DFT results

When Co2OF3 [P2_1, monoclinic] is calculated with r²SCAN+U, the crystallographic density D_x is 4.79 g/cm^3 and the energy above the convex hull of competing phases is 58 meV/atom.
We ran DFT (r2SCAN) on BeMgSi2N4 [Pmn2_1, orthorhombic] and found that its crystallographic density D_x is 3.22 g/cm^3, its energy above the convex hull of competing phases is 64 meV/atom and its E_coh per atom is 5.57 eV atom⁻¹.
We ran DFT (r2SCAN) on Cu2O3 [R-3c] and found that its crystallographic density D_x is 6.21 g/cm^3 and its E_coh per atom is 3.82 eV atom⁻¹.
When Rb2SeCl2F4 [I4/mmm, tetragonal] is calculated with DFT (r2SCAN), the crystallographic density D_x is 2.89 g/cm^3, the energy above the convex hull of competing phases is 43 meV/atom and the E_coh per atom is 3.15 eV atom⁻¹.
We ran r²SCAN+rVV10 on KNbCl6 [F-43m] and found that its crystallographic density D_x is 2.46 g/cm^3 and its E_coh per atom is 3.72 eV atom⁻¹.
We ran DFT (r2SCAN) on SrLi2F4 [I422, tetragonal] and found that its crystallographic density D_x is 3.38 g/cm^3 and its E_coh per atom is 4.71 eV atom⁻¹.
When Be6Ni2CoFe [P4/mmm, tetragonal] is calculated with DFT (r2SCAN), the crystallographic density D_x is 5.50 g/cm^3, the E_coh per atom is 4.41 eV atom⁻¹ and the density of states at the Fermi level is 0.321 per eV per atom.
We ran DFT (r2SCAN) on La2MnGaO6 [C2/m] and found that its crystallographic density D_x is 6.88 g/cm^3, its energy above the convex hull of competing phases is 23 meV/atom and its E_coh per atom is 6.06 eV atom⁻¹.
When YSe2S [Cmcm, orthorhombic] is calculated with r²SCAN+rVV10, the crystallographic density D_x is 5.29 g/cm^3, the E_coh per atom is 4.69 eV atom⁻¹ and the density of states at the Fermi level is 0.145 per eV per atom.
In the lab, LiBH4 (Pnma) shows a density of 0.67 g/cm³. We ran DFT (r2SCAN) on LiBH4 [P63] and found that its crystallographic density D_x is 0.74 g/cm^3, its energy above the convex hull of competing phases is 29 meV/atom and its E_coh per atom is 3.20 eV atom⁻¹.
We ran DFT (r2SCAN) on BaRa2TeO6 [R-3, rhombohedral] and found that its crystallographic density D_x is 7.66 g/cm^3, its energy above the convex hull of competing phases is -24 meV/atom and its E_coh per atom is 4.86 eV atom⁻¹.
When AuPd2Nd [P4/mmm, tetragonal] is calculated with DFT (r2SCAN), the crystallographic density D_x is 12.18 g/cm^3, the energy above the convex hull of competing phases is 41 meV/atom and the density of states at the Fermi level is 0.22 per eV per atom.
When Fe3ReSi2 [P-3m1, trigonal] is calculated with DFT (r2SCAN), the crystallographic density D_x is 9.59 g/cm^3, the E_coh per atom is 5.32 eV atom⁻¹ and the density of states at the Fermi level is 0.585 per eV per atom.
When PtAgF6 [P-1, triclinic] is calculated with DFT (r2SCAN), the crystallographic density D_x is 6.35 g/cm^3, the energy above the convex hull of competing phases is -75 meV/atom and the E_coh per atom is 3.20 eV atom⁻¹.
We ran DFT (PBEsol) on MgCd2Te3 [I-4m2, tetragonal] and found that its crystallographic density D_x is 5.151 g/cm^3, its mean distance to the closest neighbouring atom is 2.799 Å, its lattice parameter along the a axis is 4.593 Å, its c-axis lattice parameter is 19.31 Å and its ⟨d⟩ from the Te site to its 4 NNs is 2.804 Å.
We ran DFT (r2SCAN) on AgCs2F6 [Cmc2_1, orthorhombic] and found that its crystallographic density D_x is 4.57 g/cm^3 and its E_coh per atom is 3.09 eV atom⁻¹.
We ran r²SCAN+U on WMnF5 [I-4, tetragonal] and found that its crystallographic density D_x is 5.20 g/cm^3.
When Nb3Mg2F15 [P2/m, monoclinic] is calculated with DFT (r2SCAN), the crystallographic density D_x is 3.05 g/cm^3, the E_coh per atom is 5.11 eV atom⁻¹ and the density of states at the Fermi level is 0.22 per eV per atom.
We ran DFT (r2SCAN) on GdRu2Ge2 [I4/mmm] and found that its crystallographic density D_x is 9.41 g/cm^3, its energy above the convex hull of competing phases is -99 meV/atom, its E_coh per atom is 5.56 eV atom⁻¹ and its density of states at the Fermi level is 0.48 per eV per atom.
We ran r²SCAN+U on Fe2SrO4 [R-3m, rhombohedral] and found that its crystallographic density D_x is 4.70 g/cm^3 and its energy above the convex hull of competing phases is 102 meV/atom.
We ran DFT (PBEsol) on PdWSi [F-43m, cubic] and found that its crystallographic density D_x is 10.63 g/cm^3, its mean distance to the closest neighbouring atom is 2.527 Å, its lattice parameter along the a axis is 5.837 Å and its ⟨d⟩ from the Pd site to its 8 NNs is 2.527 Å.
When MoLiF4 [P2/c, monoclinic] is calculated with DFT (r2SCAN), the crystallographic density D_x is 4.60 g/cm^3, the energy above the convex hull of competing phases is 16 meV/atom and the E_coh per atom is 4.57 eV atom⁻¹.
When VFe2S3 [C2/c, monoclinic] is calculated with DFT (r2SCAN), the crystallographic density D_x is 4.73 g/cm^3, the energy above the convex hull of competing phases is 89 meV/atom, the E_coh per atom is 4.53 eV atom⁻¹ and the density of states at the Fermi level is 0.32 per eV per atom.
When V2CrLiO4 [C2/c, monoclinic] is calculated with r²SCAN+U, the crystallographic density D_x is 4.99 g/cm^3 and the energy above the convex hull of competing phases is 23 meV/atom.
When CuK2O2 [Ibam, orthorhombic] is calculated with DFT (r2SCAN), the crystallographic density D_x is 3.47 g/cm^3, the energy above the convex hull of competing phases is 135 meV/atom and the E_coh per atom is 3.33 eV atom⁻¹.
When Ba2Pa6OsIr [Fm-3m] is calculated with DFT (r2SCAN), the crystallographic density D_x is 10.53 g/cm^3, the E_coh per atom is 5.32 eV atom⁻¹ and the density of states at the Fermi level is 1.57 per eV per atom.
We ran r²SCAN+rVV10 on SnTlCsSe3 [P-1, triclinic] and found that its crystallographic density D_x is 5.05 g/cm^3 and its E_coh per atom is 3.20 eV atom⁻¹.
We ran DFT (r2SCAN) on Np2Li7N6 [Cmmm, orthorhombic] and found that its crystallographic density D_x is 4.99 g/cm^3, its energy above the convex hull of competing phases is -6 meV/atom, its E_coh per atom is 4.18 eV atom⁻¹ and its density of states at the Fermi level is 0.06 per eV per atom.
When MoPtGe [Pnma] is calculated with DFT (r2SCAN), the crystallographic density D_x is 13.23 g/cm^3, the energy above the convex hull of competing phases is 172 meV/atom, the E_coh per atom is 5.24 eV atom⁻¹ and the density of states at the Fermi level is 0.53 per eV per atom.
We ran r²SCAN+U on FeCuLaSrO5 [P2/m, monoclinic] and found that its crystallographic density D_x is 6.18 g/cm^3 and its energy above the convex hull of competing phases is 60 meV/atom.
We ran r²SCAN+rVV10 on TlTe2 [P4/mmm, tetragonal] and found that its crystallographic density D_x is 6.98 g/cm^3, its E_coh per atom is 2.57 eV atom⁻¹ and its density of states at the Fermi level is 0.322 per eV per atom.
We ran r²SCAN+rVV10 on Mn2Mg2CsAs3 [P4mm, tetragonal] and found that its crystallographic density D_x is 4.30 g/cm^3, its energy above the convex hull of competing phases is 16 meV/atom and its E_coh per atom is 3.25 eV atom⁻¹.